Calculated properties

compound	space group	functional	unit cell volume (16 atoms) [Å³]	volume per atom [Å³]
intermetallic TaMnCoGa	F-43m, cubic	MACE-MPA-0 (machine-learned potential)	212.9	13.31